Calculated properties

- NbNi2Zn2 in Cmmm: DFT (r2SCAN) wavelength (dip in reflectance) 480 nm, reflectance (dip in reflectance) 51 %
- hexagonal NiO2 in P63mc, hexagonal: r²SCAN+U+rVV10 energy above hull 155 meV/atom, density 5.21 g/cm³
- melt-quenched amorphous Si0.4286N0.5714, Fe_i defect, mean over sites: hybrid DFT (HSE06) (remark: this method failed its lab check in oxides; a learned potential made the glass; often metastable) transition level above valence band (+3/+2) -0.53 eV, transition level below conduction band (+3/+2) 4.74 eV
- O3-NaCoO2 in R-3m, rhombohedral, +1% uniaxial strain along [1-100], other dimensions held: PET-OMat-S (machine-learned potential) energy relative to the unstrained cell 0.910 meV/atom, uniaxial stress, positive in tension 3.013 GPa
- orthorhombic Sc3Sn in Pmmn, orthorhombic: DFT (r2SCAN) states at the Fermi level 0.43 per eV per atom
- orthorhombic Mg2VN3 in Cmc21, orthorhombic, Va_N defect, site 8b at 0.15 0.18 0.58: r²SCAN with HSE06 band edges (remark: further charges may be stable) unpaired electrons (charge +2) 1, unpaired electrons (charge +1) 0.00, unpaired electrons (charge 0) 1
- diopside (CaMgSi2O6), La_Ca defect, in the growth that favours it most: r²SCAN with HSE06 band edges (remark: further charges may be stable) formation energy with Fermi level at valence band top (charge +1) -3.86 eV
- rhombohedral Na6OBr4 in R-3c, rhombohedral: r²SCAN shifted to the HSE06 gap onset of direct absorption at 1 per μm 3.53 eV, calculated onset above band gap 0.34 eV, onset of direct absorption at 10 per μm 5.84 eV, direct absorption at 589 nm 0.00 per μm, efficiency of an ideal solar cell 0.5 μm thick by direct absorption 1.4 %